Computed values

Sn4Pd2Rh [C2/m] by DFT-r2SCAN => average QTAIM charge of Rh -0.76 e, average QTAIM charge of Pd -0.66 e, average QTAIM charge of Sn 0.52 e
PaFeBiO5 [C2/c] by r2SCAN+U => average QTAIM charge of Bi 1.93 e, average QTAIM charge of Fe 1.39 e, average QTAIM charge of Pa 2.98 e, average QTAIM charge of O -1.26 e